According to r2SCAN, CaLaON in Pbcm has an electron effective mass along the c axis of 0.39 m_e, an electron effective mass along the b axis of 0.83 m_e and an a-axis electron effective mass of 1.4 m_e.
According to r2SCAN, Ti₂MoMn in P4/mmm has an interband contribution to ε2 at 0.5 eV of 80, an interband contribution to ε2 at 0.75 eV of 60, an interband contribution to ε2 at 1 eV of 45, an interband contribution to ε2 at 1.25 eV of 37, an interband contribution to ε2 at 1.5 eV of 33 and an interband contribution to ε2 at 2 eV of 24.
At the r2SCAN level, Mg₃CdO₄ in Pmmm (at T = 300 K) shows a cubic-to-harmonic force ratio in percent at classical thermal displacements of 14, a 4ph percentage of the scattering rate of heat-carrying modes of 11 and a wave-like tunneling share of κL in percent of 6.
According to r2SCAN+rVV10, Ba2PtSe in P4/mmm has an E_hull of 100 meV per atom, a cohesive energy per atom of 4.84 eV/atom, a ρ_calc of 6.68 g/cc and a spin-orbit-corrected formation energy per atom of -1.473 eV/atom.
At the r2SCAN+rVV10 level, CsLi₃Np₂S₆ in C2/m shows a magnetic moment per atom of 0.00 Bohr magnetons per atom.
At the r2SCAN level, Ce₂Tc₂Si₂C in C2/m shows a number of 3p electrons per silicon atom in filled states of 2.8, an EF-referenced center of mass of the occupied Si 3p partial DOS of -2.84 eV, a number of 2p electrons per carbon atom in filled states of 3.0 and an EF-referenced center of mass of the occupied C 2p partial DOS of -3.71 eV.
At the r2SCAN+rVV10 level, Mg₄TeSe₃ in R3m shows an rms displacement of Mg along c at 298 K of 0.129 Å, a r.m.s. amplitude of thermal vibration of Mg transverse to the c-axis at T = 298 K of 0.130 Å, an rms displacement of Te along c at 298 K of 0.126 Å, a r.m.s. amplitude of thermal vibration of Te transverse to the c-axis at T = 298 K of 0.129 Å, an rms displacement of Se along c at 298 K of 0.119 Å and a r.m.s. amplitude of thermal vibration of Se transverse to the c-axis at T = 298 K of 0.117 Å.
According to HSE06, Ag₈Hg₃Sn₄WSe₁₆ in P1 has a calculated smallest direct gap of 0.75 eV.
At the r2SCAN+rVV10 level, 1T-NbS₂ in P3̄m1 shows a wavelength of the dip in reflectivity of 410 nm and a R at the reflectance dip of 19 %.
At the HSE06 level, cubic spinel CdIn₂O₄ (ε_[001] = -0.5%, uniaxial) (remark: without LO-TO splitting) shows a highest-frequency Γ mode without LO–TO splitting of 612 cm⁻¹.
At the r2SCAN+rVV10 level, Na₂MgPuTe₄ in P2/m shows a splitting between the top valence band and the next same-spin band of 0.01 eV.
According to PET-MAD-S 1.6+D3(BJ) (machine-learned potential), K₂AgAuCl₅F in Fmm2 has an enthalpy of formation of -1.39 eV/atom.
According to r2SCAN, Li₂Ba₅Ga₂P₄H₂S₂ in Imm2 has a ρ_calc of 4.47 g/cc and a cohesive energy per atom of 3.74 eV/atom.
According to HSE06 + spin-orbit coupling, hole carriers in cubic double perovskite Ba₂MgWO₆ has a maximum S²σ/τ at room temperature of 37 ×10¹⁰ W/(m K² s), a maximum S²σ/τ at 600 K of 65 ×10¹⁰ W/(m K² s) and a maximum S²σ/τ at 900 K of 77 ×10¹⁰ W/(m K² s).
At the r2SCAN+rVV10 shifted to the HSE06 gap level, RbLiPu2Se4 in Cmcm shows a calculated excess of the optical onset over the energy gap of 0.00 eV, a photon energy at which the direct absorption coefficient reaches 10 μm⁻¹ of 1.85 eV, a direct absorption coefficient at 589 nm of 5.0 per μm and an ideal solar conversion efficiency of a 0.5 micron thick PV cell without phonon-assisted absorption of 27.9 %.
At the r2SCAN level, Sr₂AuGa₇ in P4mm shows a ρ_calc of 6.81 g/cc.
At the r2SCAN level, PbAcTaO₆ in P3̄1c shows an electron effective mass in the ab plane of 0.46 m_e and an electron effective mass along the c axis of 2.0 m_e.
At the r2SCAN level, Sc₃Rh₄Sn in R3̄m shows a number of 3d electrons per scandium atom in filled states of 1.8, an EF-referenced center of mass of the occupied Sc 3d partial DOS of -2.85 eV, a number of 4d electrons per rhodium atom in filled states of 8.4, an EF-referenced center of mass of the occupied Rh 4d partial DOS of -3.01 eV, a number of 5s electrons per tin atom in filled states of 1.3 and an EF-referenced center of mass of the occupied Sn 5s partial DOS of -8.77 eV.
According to r2SCAN+rVV10, Tl₄PbI₆ in Pbam has a one-dimensional rms displacement of Tl atoms at 0 K of 0.050 Å, a one-dimensional rms displacement of Pb atoms at 0 K of 0.043 Å and a one-dimensional rms displacement of I atoms at 0 K of 0.049 Å.
At the r2SCAN+rVV10 with HSE06 band edges level, the point defect Se_Br in CsNb₄Br₁₁ in Pmma (4j site at (0.09, 0.5, 0.22)) shows a zero-phonon line energy E_ZPL for capture of a hole by the defect with charge -1 of 0.89 eV, a relaxation energy for hole capture in charge state -1 of 0.28 eV, a ⟨ħω⟩ (h⁺ capture, initial q = -1) of 20 meV, a lower bound on the HR factor for hole capture at charge -1 of 14.0, a classical barrier for nonradiative hole capture in charge state -1 of 0.34 eV and an emission peak energy for radiative hole capture in charge state -1 of 0.62 eV.
According to r2SCAN + spin-orbit coupling, FrCuThS3 in Cmcm has a r²SCAN bandgap including SOC of 2.23 eV.
At the HSE06 level, ScGa2Al2N5 in R3m (+1% biaxial strain in the (0001) plane) shows a lowest optical phonon frequency at Γ (imaginary shown as negative) of 71.51 cm⁻¹.
At the HSE06 level, CaLa₂FeO₆ in P1̄ shows a maximum absolute local magnetic moment on Fe (atomic-sphere integration) of 1.86 Bohr magnetons.
At the r2SCAN+rVV10 level, tetragonal SnO₂(110) with a tetragonal Na₄OI₂(001) overlayer shows a work of separation of 0.511 J/m², a minimum interfacial distance of 2.33 Å and an interface dipole of -1.62 eV.